First-principles data

| Compound | Case | Functional | Full width at half-maximum (FWHM) of the defect-related PL band at room temperature [eV] | Defect electron-phonon coupling strength (Huang-Rhys S) |
|---|---|---|---|---|
| orthorhombic KAlO2 | Mg_Al center | the study of a defect (r2SCAN, along one configuration coordinate) | 0.72 | 18.6 |